Computed values

Task: estimate the r2SCAN, harmonic result for HgCu₂O₄ (space group No. 88).
Answer: ω_upper/ω_lower of the lowest phonon gap (r2SCAN, 1 if none) 1.18, ZPVE (r²SCAN) 63.9 meV atom⁻¹ and phonon entropy at 298 K calculated with r2SCAN 151.2 J/(mol K)

Q: What does r2SCAN give for Ca₂LiSiN₃ (space group No. 14)?
A: The 50 K vibrational entropy is 4.9 J/(mol K), the 100 K vibrational entropy is 24.5 J/(mol K), the 200 K vibrational entropy is 73.5 J/(mol K), the 298 K vibrational entropy is 117.6 J/(mol K), the 600 K vibrational entropy is 219.1 J/(mol K) and the 1000 K vibrational entropy is 303.1 J/(mol K).

Q: What does r2SCAN give for CrN2 (space group P-6m2)?
A: The C_V at 50 K is 0.6 J/(mol K), the C_V at 100 K is 5.7 J/(mol K), the C_V at 200 K is 24.0 J/(mol K), the C_V at 298 K is 39.9 J/(mol K), the C_V at 600 K is 62.1 J/(mol K) and the C_V at 1000 K is 69.6 J/(mol K).

Task: estimate the r2SCAN+U result for AuNi₂AgO₄ (space group No. 187).
Answer: formation energy relative to the convex hull 6 meV atom⁻¹, density of states at the Fermi level 0.44 per eV per atom, bare Sommerfeld coefficient 8.24 mJ/(mol K²), ρ_calc 8.75 g/cm3 and formation enthalpy with spin-orbit coupling -0.764 eV/atom